Simulation summary

Formula; Symmetry; Case; Method; Remark; Result
K2Te(111)/AlP(110); -; -; r2SCAN+rVV10; -; "work per unit area to separate the interface into two free surfaces 0.19 J/m^2; minimum atom–atom distance between film and substrate 3.23 Å; interface dipole -1.10 eV"
Na2NiO2; Cmc21; calculated at 300 K; r2SCAN+U; -; "frequency below which phonons contribute 50% of κL in 100 nm grains 125 cm-1; frequency below which phonons contribute 90% of κL in 100 nm grains 284 cm-1"
SrSbTe2F; P4/nmm; -; r2SCAN+rVV10; "has imaginary modes; may be too low, without LO-TO splitting"; highest lattice vibrational frequency 298 cm-1
BaAu2S2; I41/amd; -; r2SCAN+rVV10; -; "main component Vzz of the EFG tensor at Ba 2.17 ×10²¹ V/m²; EFG asymmetry (Ba) 0.00; Ba NQCC (absolute value) 12.4 MHz; frequency of the uppermost Ba NQR line 6.20 MHz; main component Vzz of the EFG tensor at S -9.23 ×10²¹ V/m²; EFG asymmetry (S) 0.11"
Ba2AgZn; P4/mmm; -; r2SCAN meta-GGA; -; "average volume of barium atoms by Bader partitioning 30.8 Å^3; average volume of silver atoms by Bader partitioning 38.0 Å^3; average volume of zinc atoms by Bader partitioning 36.2 Å^3"
ZnMoO4 (zinc molybdenum oxide); C2/c; hole carriers; r2SCAN + spin-orbit coupling; -; "S at carrier concentration 1e+18 cm⁻³ and T = 300 K 649 uV/K; S at carrier concentration 1e+19 cm⁻³ and T = 300 K 451 uV/K; S at carrier concentration 1e+20 cm⁻³ and T = 300 K 259 uV/K; S at carrier concentration 1e+21 cm⁻³ and T = 300 K 111 uV/K"
PbZrO3(011) with a NiS(11-20) overlayer; -; -; r2SCAN+rVV10 with HSE06 band edges; this method failed a lab check: a barrier's change between two metals on one substrate; "Schottky barrier height for electrons 1.87 eV; Schottky barrier height for holes 1.66 eV"
Sc6GeSb2Se3; C2/m; -; r2SCAN meta-GGA; -; "average volume of scandium atoms by Bader partitioning 11.8 Å^3; average volume of germanium atoms by Bader partitioning 31.6 Å^3; average volume of antimony atoms by Bader partitioning 36.0 Å^3; average volume of selenium atoms by Bader partitioning 31.0 Å^3"